Simulation summary

Crystal; Symmetry; System; Method; Remark; Result
monoclinic GaZrBr5; C2/c; -; r2SCAN+rVV10; -; "energy above the convex hull 101 meV per atom; E_coh 3.55 eV per atom; crystal density 3.63 g/cm³"
NbGaF6; R-3; neutral Ga vacancy, 32-atom cell; HSE06; doubtful; "calculated widest gap in the density of states around EF 3.332 eV; net spin magnetisation per cell 1 μB; maximum local spin moment 0.195 μB"
orthorhombic Ag2SnSSe2; Cmc21; +3.38% shear, axes [010] and [100]; HSE06; -; "calculated Eg^dir 0.952 eV; strain-induced change in total energy 1.176 meV per atom; τ 0.408 GPa"
orthorhombic TlCuThSe3; Cmcm; missing Se atom (v_Se), Wyckoff site 8f, x = 0, y = 0.37, z = 0.57, optimal growth conditions for forming this defect; r2SCAN+rVV10 with HSE06 band edges; further charges may be stable; defect formation energy at mid-gap 2.93 eV
cubic Li2AuGe; F-43m; -; r²SCAN; -; average imaginary part of the interband relative permittivity (800–2500 nm) 10
monoclinic CoCu2; C2/m; -; LDA; -; "density of states within about 0.2 eV of the Fermi energy 1.014 states/eV per atom; spin polarisation in the vicinity of the Fermi level -69.09 %; maximum local spin moment 1.447 μB"
CsCuCrF6; Imma; -; r2SCAN+U shifted to the HSE06 gap; -; "n∞ 1.51; electronic part of the relative permittivity (εel) 2.28; 589 nm refractive index 1.52; static electronic birefringence 0.049; optical anisotropy Δn (589 nm) 0.054; Abbe number (νd) 62"
gallium nitride; -; substitutional Sn on the Ga site complexed with substitutional Mn on the Ga site (Sn_Ga–Mn_Ga); r²SCAN; -; "binding energy of the complex ((Mn_Ga–Sn_Ga)^{2+} from Mn_Ga^{+} + Sn_Ga^{+}, energy released on pairing) -0.37 eV; binding energy of the complex ((Mn_Ga–Sn_Ga)^{+} from Mn_Ga^{0} + Sn_Ga^{+}, energy released on pairing) 0.08 eV; binding energy of the complex ((Mn_Ga–Sn_Ga)^{0} from Mn_Ga^{-} + Sn_Ga^{+}, energy released on pairing) 0.47 eV"
Ti2Ir3Al; P4/mmm; -; HSE06; -; lowest Γ-point phonon frequency excluding acoustic modes (imaginary reported as negative) 50.92 cm^-1
orthorhombic ZrTa2B4(112) surface; Immm; -; r²SCAN; on (112), with the saddle 0.76 eV below the gas; r2SCAN H2O(g) dissociative chemisorption barrier 0.00 eV
hexagonal LaP3O9·3H2O; P-6; -; r²SCAN; -; "strongest IR peak position 1024 cm^-1; intensity of the strongest IR band 3485 km/mol; total infrared absorption intensity 15577 km/mol; highest polar longitudinal optical phonon frequency 3738 cm^-1"
tetragonal LaCoP; I41md; (001) in-plane biaxial strain of +1.6%, no out-of-plane cell relaxation; BEEF-vdW; -; calculated bandgap 0.00 eV
CaAlIO6; P-31c; -; r²SCAN; -; volume 12.2 Å3/atom
Y6AlTe2; P-62m; -; r2SCAN+rVV10; -; "PDOS(EF) of yttrium 4d orbitals per eV per atom of Y 0.95; PDOS(EF) of aluminum 3p orbitals per eV per atom of Al 0.16; PDOS(EF) of tellurium 5s orbitals per eV per atom of Te 0.012; PDOS(EF) of tellurium 5p orbitals per eV per atom of Te 0.045"
Y3RuN; Cmcm; -; r²SCAN; -; "occupation n_4d per Y atom 1.8; DOS-weighted average of E − EF over occupied Y 4d states -2.15 eV; occupation n_4d per Ru atom 7.6; DOS-weighted average of E − EF over occupied Ru 4d states -1.78 eV; occupation n_2p per N atom 4.2; DOS-weighted average of E − EF over occupied N 2p states -3.34 eV"
orthorhombic TlCaVF6; Imma; -; r2SCAN+U; -; "hole eff. mass (b direction) 3.1 mₑ; hole effective mass along the c axis 18 mₑ; hole effective mass along the a axis 29 mₑ"
Sc2Ti4Al3N3; C2/c; -; r²SCAN; -; volume 14.0 Å3/atom
Gd on 3C-SiC(110); -; -; r²SCAN; -; γ_int 0.44 J/m2
trigonal ZrGe2O6; P-31m; -; OFR2; -; formation energy per atom -2.31 eV per atom
Ba2CuTeO6; C2/m; -; revPBE; "it relaxed far from the starting structure; without LO-TO splitting"; highest Γ-point phonon frequency 622 cm^-1
amorphous Ge20Te80; -; -; r2SCAN+D3; a learned potential made the glass; energy of formation 0.071 eV per atom
orthorhombic BaNd2NiO5; Immm; -; Boltzmann equation in r2SCAN+U; without scattering by spins; "ratio of maximum to minimum directional lattice thermal conductivity at 300 K from the Boltzmann transport equation with r2SCAN+U 2.15; smallest principal value of the lattice thermal conductivity tensor at 300 K from the Boltzmann transport equation with r²SCAN+U 1.41 W/(m K); directionally averaged κL at 300 K (BTE, r2SCAN+U) 2.08 W/(m K); average lattice thermal conductivity at 300 K for a grain size of 50 nm (r2SCAN+U) 1.8 W/(m K)"
IrNi3Cu3; I4mm; -; MACE-MPA-0 (machine-learned potential); -; formation energy per atom 0.09 eV per atom
orthorhombic CsLaMgSe3; Cmcm; -; r2SCAN+rVV10; -; me* 0.77 mₑ